{"compound": "Ru₂ZrSc", "space_group": "No. 123", "method": "DFT-LDA", "volume of the unit cell (Z = 1) [Å³]": 63.94, "volume per atom [Å³]": 15.98}
{"compound": "InTa₂", "space_group": "No. 139", "method": "PET-OMat-S (machine-learned potential)", "volume of the unit cell (6 atoms) [Å³]": 116.1}
{"compound": "MnCrWTa", "space_group": "No. 216", "method": "r2SCAN meta-GGA", "volume of the unit cell (16 atoms) [Å³]": 221.6}
{"compound": "rock-salt tin antimonide", "space_group": "No. 225", "method": "PET-OMAD-S (machine-learned potential)", "volume of the unit cell (8 atoms) [Å³]": 225.0, "volume per atom [Å³]": 28.12}
{"compound": "MgF₂ (magnesium fluoride)", "space_group": "No. 60", "method": "CHGNet 0.3.0 (machine-learned potential)", "volume of the unit cell [Å³]": 134.1, "number of atoms in the cell": 12}
{"compound": "LiTl2CoCl6", "space_group": "Fm-3m", "method": "r²SCAN+rVV10", "volume of the unit cell (Z = 4) [Å³]": 882.4}
{"compound": "KGe₃TaO₉", "space_group": "No. 188", "method": "r2SCAN meta-GGA", "volume of the unit cell (Z = 2) [Å³]": 432.3}
{"compound": "Mg2ZnCdTi2O8", "space_group": "Imm2", "method": "HSE06 hybrid DFT", "volume of the unit cell [Å³]": 314.5, "number of atoms in the cell": 28}
{"compound": "Cu₂BaSiSe₄", "space_group": "No. 23", "method": "r2SCAN meta-GGA", "volume of the unit cell [Å³]": 408.3, "number of atoms in the cell": 16}
{"compound": "ScCuAu3Sn", "space_group": "R3m", "method": "GAM", "volume of the unit cell (hexagonal axes) [Å³]": 354.3, "number of formula units Z": 3}
{"compound": "BiTlNaCs", "space_group": "No. 160", "method": "BEEF-vdW", "volume of the unit cell (hexagonal axes) [Å³]": 544.6, "number of atoms in the cell": 12}
{"compound": "Sc3Ta2NbC6", "space_group": "C2/m", "method": "r2SCAN meta-GGA", "volume of the unit cell [Å³]": 281.3, "number of atoms in the cell": 24, "volume per atom [Å³]": 11.72}
{"compound": "Cs2AgRhCl6", "space_group": "Fm-3m", "method": "r2SCAN meta-GGA", "volume of the unit cell (Z = 4) [Å³]": 1057, "volume per atom [Å³]": 26.43}
{"compound": "BN (boron nitride)", "space_group": "No. 216", "method": "SevenNet-0 (machine-learned potential)", "volume of the unit cell (Z = 4) [Å³]": 47.42}
{"compound": "ZrHfS₄", "space_group": "No. 15", "method": "MACE-MPA-0+D3(BJ) (machine-learned potential)", "volume of the unit cell [Å³]": 523.0, "number of formula units Z": 4}
{"compound": "GaSb (gallium antimonide)", "space_group": "No. 166", "method": "LAK", "volume of the unit cell (hexagonal axes, Z = 6) [Å³]": 372.9, "volume per atom [Å³]": 31.08}